Computed values

1. AmS2O9 (P-1): r2SCAN minimum S–O interatomic distance 1.42 Å, minimum Am–O interatomic distance 1.71 Å
2. LaCuH$_4$ (P2$_1$/m): r2SCAN minimum Cu–H interatomic distance 1.69 Å, minimum La–H interatomic distance 2.44 Å
3. BiInSe$_2$ (R-3m): r2SCAN+rVV10 minimum Bi–Se interatomic distance 2.98 Å, minimum In–Se interatomic distance 3.10 Å
4. NbMoS$_4$ (Cmm2): r2SCAN+rVV10 minimum Mo–S interatomic distance 2.41 Å, minimum Nb–S interatomic distance 2.45 Å
5. Na$_4$TlRh$_3$O$_8$ (R-3m): r2SCAN minimum Rh–O interatomic distance 2.08 Å, minimum Tl–O interatomic distance 2.26 Å, minimum Na–O interatomic distance 2.28 Å
6. Y$_2$Mg$_3$Pd$_2$ (C2/m): r2SCAN minimum Mg–Pd interatomic distance 2.70 Å, minimum Y–Pd interatomic distance 2.93 Å
7. Ba3Yb4O9 (R3): r2SCAN minimum Yb–O interatomic distance 2.18 Å, minimum Ba–O interatomic distance 2.68 Å
8. Y$_2$ScIr$_2$ (C2/m): r2SCAN d$_{NN}$(Ir–Ir) 2.62 Å, minimum Sc–Ir interatomic distance 2.64 Å, minimum Y–Ir interatomic distance 2.90 Å